Computed values

amorphous Si54B28Ca18 oxide
functional: r²SCAN+rVV10
remark: a learned potential made the glass
density ρ: 2.377 g/cc
elastic modulus: 56.540 GPa
average coordination number of the cations: 4.122
average bond length: 1.778 Å
ΔE$_{form}$: -2.931 eV per atom

TiGeSe (P4/nmm, tetragonal)
functional: r²SCAN
density ρ: 6.47 g/cc
formation energy with respect to competing phases: 52 meV/atom
cohesion energy: 4.55 eV per atom
density of states at the Fermi level: 0.24 per eV per atom

WC-type NbN (P-6m2)
functional: r²SCAN
density ρ: 8.17 g/cc
formation energy with respect to competing phases: 6 meV/atom
cohesion energy: 6.93 eV per atom
density of states at the Fermi level: 0.08 per eV per atom
experimental value: NbN (NaCl type, Fm-3m): cohesive energy 7.405 eV per atom; NbN (hexagonal): density 8.4 g/cm³

Mg3Ru2In5 (I4132)
functional: r²SCAN
density ρ: 5.98 g/cc
formation energy with respect to competing phases: 34 meV/atom
cohesion energy: 3.13 eV per atom
density of states at the Fermi level: 0.56 per eV per atom

Mg$_5$Hg$_2$S$_7$ (I$\bar{4}$m2, tetragonal)
functional: GGA-PBEsol
density ρ: 3.798 g/cc
average nearest-neighbor distance: 2.468 Å
a-axis lattice constant: 4.057 Å
unit-cell parameter c: 39.70 Å
Mg-site bond length averaged over the 4 nearest neighbours: 2.452 Å

chalcopyrite BeSiAs$_2$ (I$\bar{4}$2d, tetragonal)
functional: r²SCAN
density ρ: 4.09 g/cc
formation energy with respect to competing phases: -116 meV/atom
cohesion energy: 3.84 eV per atom

GaNi$_3$Te$_2$ (R3m, rhombohedral)
functional: r²SCAN+rVV10
density ρ: 7.55 g/cc
formation energy with respect to competing phases: 5 meV/atom
cohesion energy: 4.10 eV per atom
density of states at the Fermi level: 0.61 per eV per atom

non-crystalline W$_9$Si
functional: r²SCAN
remark: a learned potential made the glass; some cells are partly ordered
density ρ: 17.4 g/cc

NbHg$_7$Tl$_{16}$Te$_{16}$ (P1, triclinic)
functional: r²SCAN+rVV10
density ρ: 8.48 g/cc
formation energy with respect to competing phases: 55 meV/atom
cohesion energy: 2.49 eV per atom

La$_{18.4}$Hf$_{12}$Al$_{7.1}$O$_{62.4}$ glass
functional: r²SCAN+rVV10
remark: a learned potential made the glass
density ρ: 6.697 g/cc
elastic modulus: 98.669 GPa
average coordination number of the cations: 6.115
average bond length: 2.276 Å
ΔE$_{form}$: -3.653 eV per atom

HfPbO$_3$ (R3c, rhombohedral)
functional: r²SCAN+rVV10
density ρ: 10.27 g/cc
formation energy with respect to competing phases: 11 meV/atom
cohesion energy: 6.48 eV per atom

InCd$_2$AgS$_4$ (I$\bar{4}$2m, tetragonal)
functional: r²SCAN
density ρ: 4.778 g/cc
average nearest-neighbor distance: 2.505 Å
a-axis lattice constant: 5.893 Å
unit-cell parameter c: 11.52 Å
Cd-site bond length averaged over the 4 nearest neighbours: 2.546 Å

Zn$_{11}$Li$_{13}$N$_{12}$ (P3m1, trigonal)
functional: r²SCAN
density ρ: 4.74 g/cc
formation energy with respect to competing phases: 12 meV/atom
cohesion energy: 3.00 eV per atom
density of states at the Fermi level: 0.16 per eV per atom

LiHgSBr (P3m1)
functional: r²SCAN
density ρ: 5.090 g/cc
average nearest-neighbor distance: 2.501 Å
a-axis lattice constant: 4.227 Å
unit-cell parameter c: 6.736 Å
Hg-site bond length averaged over the 4 nearest neighbours: 2.620 Å

BeP$_2$N$_4$ (I$\bar{4}$, tetragonal)
functional: r²SCAN
density ρ: 3.31 g/cc
formation energy with respect to competing phases: 105 meV/atom
cohesion energy: 4.99 eV per atom

Cu$_5$ScSb (P4/mmm, tetragonal)
functional: r²SCAN
density ρ: 7.334 g/cc
average nearest-neighbor distance: 2.648 Å
a-axis lattice constant: 3.730 Å
unit-cell parameter c: 7.884 Å
avg. 1NN shell distance (Cu site): 2.684 Å